First-principles data

* Na2Cu3(SeO3)4·4H2O [P2_1/c]: r2SCAN+U conventional cell volume (66 atoms) 735.2 Å³, volume per atom 11.14 Å³
* Cd2SnO4 [Pbam]: PET-OMat-S (machine-learned potential) conventional cell volume 186.4 Å³, number of formula units Z 2
* Rh2AgSn4 [R-3m]: GGA-PBEsol conventional cell volume (hexagonal axes) 436.0 Å³, number of atoms in the cell 21
* ullmannite-type IrSbSe [P213]: r²SCAN conventional cell volume (12 atoms) 241.8 Å³